orthorhombic ZrMnP(0 0 1) surface (#62); RPBE; DFT-RPBE adsorption energy E_ads of N: -1.79 eV
W3MoC4 (P-6m2), (10-10) surface; RPBE; DFT-RPBE adsorption energy E_ads of N: -0.69 eV